Simulation summary

Compound & Symmetry & Functional & Result \\
\hline
NbVS2 & Pnma & DFT (r2SCAN) & formation energy relative to the convex hull 153 meV/atom; atomization energy per atom 5.34 eV atom⁻¹; DOS at the Fermi level 0.21 per eV per atom; band-structure Sommerfeld coefficient γ$_{band}$ 2.04 mJ/(mol K²); ρ 5.45 g cm⁻³ \\
Ag$_5$Au$_4$Zn & P-1 & DFT (r2SCAN) & formation energy relative to the convex hull 19 meV/atom; atomization energy per atom 3.04 eV atom⁻¹; DOS at the Fermi level 0.26 per eV per atom; band-structure Sommerfeld coefficient γ$_{band}$ 6.2 mJ/(mol K²); ρ 13.57 g cm⁻³; E$_{form}$ (SOC) -0.085 eV atom⁻¹ \\
La$_5$SbS$_4$ & Immm & r2SCAN+rVV10 & formation energy relative to the convex hull 49 meV/atom; atomization energy per atom 5.85 eV atom⁻¹; DOS at the Fermi level 0.52 per eV per atom; band-structure Sommerfeld coefficient γ$_{band}$ 12.2 mJ/(mol K²); ρ 5.77 g cm⁻³; E$_{form}$ (SOC) -2.228 eV atom⁻¹ \\
CrCoP & Pnma & DFT (r2SCAN) & formation energy relative to the convex hull 0.0 meV/atom; atomization energy per atom 4.42 eV atom⁻¹; DOS at the Fermi level 0.49 per eV per atom; band-structure Sommerfeld coefficient γ$_{band}$ 3.48 mJ/(mol K²); ρ 6.84 g cm⁻³ \\
PtAu$_3$Ga$_2$ & Cmc2$_1$ & DFT (r2SCAN) & formation energy relative to the convex hull 60 meV/atom; atomization energy per atom 3.86 eV atom⁻¹; DOS at the Fermi level 0.26 per eV per atom; band-structure Sommerfeld coefficient γ$_{band}$ 3.72 mJ/(mol K²); ρ 15.14 g cm⁻³; E$_{form}$ (SOC) -0.252 eV atom⁻¹ \\
Y$_3$RuIn$_2$ & Cmmm & DFT (r2SCAN) & formation energy relative to the convex hull 30 meV/atom; atomization energy per atom 4.44 eV atom⁻¹; DOS at the Fermi level 0.41 per eV per atom; band-structure Sommerfeld coefficient γ$_{band}$ 5.88 mJ/(mol K²); ρ 6.86 g cm⁻³ \\
K$_3$Pu$_2$HfSe$_6$ & C2/m & r2SCAN+rVV10 & formation energy relative to the convex hull 7 meV/atom; atomization energy per atom 4.48 eV atom⁻¹; DOS at the Fermi level 0.58 per eV per atom; band-structure Sommerfeld coefficient γ$_{band}$ 16.4 mJ/(mol K²); ρ 6.11 g cm⁻³; E$_{form}$ (SOC) -1.702 eV atom⁻¹ \\
La4RhSe3 & Cmmm & r2SCAN+rVV10 & formation energy relative to the convex hull 44 meV/atom; atomization energy per atom 5.71 eV atom⁻¹; DOS at the Fermi level 0.69 per eV per atom; band-structure Sommerfeld coefficient γ$_{band}$ 12.96 mJ/(mol K²); ρ 6.62 g cm⁻³ \\